monoclinic Si(SeO$_{3}$)$_{2}$ (P2$_{1}$/c), 300 K | DFT (r2SCAN) | frequency below which phonons contribute 50% of κ$_{L}$ in 100 nm grains: 90 1/cm | frequency below which phonons contribute 90% of κ$_{L}$ in 100 nm grains: 287 1/cm